NaZnBi6 intermetallic (space group R-3) by r²SCAN -> net spin moment 0.00 μB per atom
Ag2O4SiZn (space group I-4) by r²SCAN -> me* (DOS) 0.33 m0, conduction-band effective DOS at 300 K 4.8e+18 cm⁻³, energy separation to the next conduction band 4.99 eV, hole effective mass mp* 3.2 m0, hole DOS mass mdh 9.3 m0, NV (300 K) 7.1e+20 cm⁻³